DFT results

HSE06 predicts that orthorhombic CuI3Li2 (Cmc2_1) has a unit cell volume (24 atoms) of 749.5 Å³. r2SCAN predicts that monoclinic Co5RbS8 (C2/m) has a volume of the unit cell of 457.8 Å³ and a number of atoms in the cell of 28.